## Ba2TaMoO6 (110) surface in Fm-3m, top layer 2 O, then Ba2TaMoO2, from the bulk band edges
r²SCAN+U results
E_vac − E_CBM: 2.94 eV

## NiMnTeS in R3m, at 300 K
r²SCAN+rVV10 results
remark: metallic, and in good metals electrons carry most of the heat; the lattice part leaves out scattering by electrons, so may be too high
lattice thermal conductivity κ_L: 3.5 W/(m K)
isotopically pure κ_ph: 3.5 W/(m K)
lattice thermal conductivity at a grain size of 100 nm: 2.3 W/(m K)
lattice thermal diffusivity (D_lat): 1.8 mm²/s
isochoric heat capacity per unit volume: 1.88 MJ/(m³ K)
heat-capacity-weighted mean anharmonic linewidth relative to frequency (%): 2.6

## BaSn2I6 in R-3m
optB88-vdW results
harmonic mean of the directional hole effective masses: 1.769 mₑ

## CrPd4 in I4/m
r²SCAN results
K_0: 171 GPa

## R-3m LiRhO2(0001) on Fm-3m HfO2(111)
r²SCAN+rVV10 results
work of separation: 0.64 J m-2
smallest cross-interface atomic separation: 1.98 angstrom
interface dipole potential step ΔV: -0.32 eV

## 2H-MoS2 in P63/mmc, H_i-W_Mo pair
r²SCAN results
pair binding energy (W_Mo[0] + H_i[+] -> (W_Mo-H_i)[+], > 0 is attractive): -0.04 eV
pair binding energy (W_Mo[0] + H_i[0] -> (W_Mo-H_i)[0], > 0 is attractive): -0.03 eV
pair binding energy (W_Mo[0] + H_i[-] -> (W_Mo-H_i)[-], > 0 is attractive): -0.04 eV

## HfNiIrIn in F-43m
r²SCAN results
average Hf Bader charge: 1.70 e
average Ni Bader charge: -0.40 e
average Ir Bader charge: -1.77 e
average In Bader charge: 0.46 e

## Au3CuIn2Sn6 in P-3m1
PET-MAD-S 1.6 (machine-learned potential) results
K_0: 61 GPa

## YGe2 in I41/amd
r²SCAN results
E_f: -0.57 eV/atom

## K2NpHfS4 in P2/m
r²SCAN results
magnetic moment: 0.00 μB/atom

## TiPtZn in Cmcm
r²SCAN results
theoretical bandgap energy: 0.00 eV

## Rb2VO(P2O7) in P212121, (110) surface plane, top layer O, then RbO
r²SCAN+U results
vertical relaxation of surface oxygen (negative towards the centre of the slab): -0.42 angstrom

## BaHgBiH in P4/nmm
PBEsol results
frequency of the lowest Γ-point optical mode (negative values denote imaginary frequencies): 28.96 cm⁻¹

## InSbS in Cm
r²SCAN and r²SCAN+rVV10 results
largest linear electro-optic coefficient: 7.81 pm/V
max. electro-optic FOM (n³r): 238 pm/V
maximum electro-optic figure of merit n³r/ε (ε along the field): 16.2 pm/V

## Ta6Si5 in Ibam
r²SCAN results
E_f: -0.52 eV/atom

## CaY3Zn2 in P4/mmm
r²SCAN results
wavelength of the reflectance dip: 420 nm
dip reflectance: 41 %

## Ti3Pt3Sn2Si in P3m1
DD-RSH-CAM results
theoretical minimum direct band gap: 1.617 eV

## NaBeInCl4 in P21/m
r²SCAN+rVV10 results
E(VB) − E(VB−1): 0.00 eV

## Ca6Al2Sb in Immm
r²SCAN results
optical reflectivity R at 450 nm: 50 %
optical reflectivity R at 550 nm: 47 %
optical reflectivity R at 633 nm: 46 %
optical reflectivity R at 650 nm: 47 %

## TlSe-type TlInTe2 (101) surface, 8.1 Å film
rev-vdW-DF2 results
E_vac − E_CBM: 4.12 eV

## CsKRhF6 in P312
r²SCAN results
atomic volume: 22.1 A^3/atom

## Ba2SrSb2 in P-3m1
r²SCAN+rVV10 results
heat capacity per unit mass at constant volume and 298 K: 0.203 J/(g K)

## C14H26N2O8 in C2
r²SCAN+rVV10 results
ΔE_hull: 109 meV/atom
cohesion energy: 4.51 eV/atom
D_calc: 1.42 g/cm^3

## Cs2AmBr6 in P-3m1
r²SCAN+rVV10 results
valence-band effective DOS at room temperature: 3.1e+19 per cm³
separation of the two highest valence bands in the VBM spin channel: 0.32 eV
splitting between the highest spin-up and highest spin-down valence states: 0.49 eV